Calculated properties

compound & space group & theory & remark & result \\
\hline
Zr4PTe5 & C2/m & r²SCAN+rVV10 & - & E_hull 15 meV per atom; E_coh per atom 5.18 eV atom⁻¹; electronic density of states at the Fermi level N(E_F) 0.31 per eV per atom; bare Sommerfeld coefficient 7.4 mJ/(mol K²); ρ_calc 6.46 g cm⁻³; E_form (SOC) -1.176 eV atom⁻¹ \\
NaBa3PaO6 & R-3c & DFT-r2SCAN & - & C_V at 50 K 72 J/(mol K); C_V at 100 K 147 J/(mol K); C_V at 200 K 217 J/(mol K); C_V at 298 K 243 J/(mol K); C_V at 600 K 265 J/(mol K); C_V at 1000 K 271 J/(mol K) \\
Ir5Sc2Sb & Pbam, No. 55 & DFT-r2SCAN & - & E_hull 0.0 meV per atom; E_coh per atom 6.53 eV atom⁻¹; electronic density of states at the Fermi level N(E_F) 0.45 per eV per atom; bare Sommerfeld coefficient 8.48 mJ/(mol K²); ρ_calc 15.45 g cm⁻³; E_form (SOC) -0.722 eV atom⁻¹ \\
Ta3O2 & Aem2, No. 39 & DFT-r2SCAN & - & E_hull 85 meV per atom; E_coh per atom 7.58 eV atom⁻¹; electronic density of states at the Fermi level N(E_F) 0.05 per eV per atom; bare Sommerfeld coefficient 0.55 mJ/(mol K²); ρ_calc 13.42 g cm⁻³; E_form (SOC) -1.665 eV atom⁻¹ \\
MgCoSn4 & I4/mcm & DFT-r2SCAN & - & E_hull 127 meV per atom; E_coh per atom 3.18 eV atom⁻¹; electronic density of states at the Fermi level N(E_F) 0.29 per eV per atom; bare Sommerfeld coefficient 4.14 mJ/(mol K²); ρ_calc 7.11 g cm⁻³; E_form (SOC) 0.065 eV atom⁻¹ \\
AuPd2Zr & I4/mmm, No. 139 & DFT-r2SCAN & - & E_hull 2 meV per atom; E_coh per atom 5.08 eV atom⁻¹; electronic density of states at the Fermi level N(E_F) 0.33 per eV per atom; bare Sommerfeld coefficient 3.12 mJ/(mol K²); ρ_calc 12.44 g cm⁻³; E_form (SOC) -0.764 eV atom⁻¹ \\
GaZn2LaGe & P4/nmm, No. 129 & DFT-r2SCAN & - & E_hull 0.0 meV per atom; E_coh per atom 3.30 eV atom⁻¹; electronic density of states at the Fermi level N(E_F) 0.16 per eV per atom; bare Sommerfeld coefficient 1.90 mJ/(mol K²); ρ_calc 7.02 g cm⁻³ \\
amorphous Mg50Si50 oxynitride with 40% N & - & r²SCAN+rVV10 & a learned potential made the glass & vibrational contribution to the entropy at 300 K 1.65 k_B per atom; vibrational zero-point energy 93.1 meV per atom \\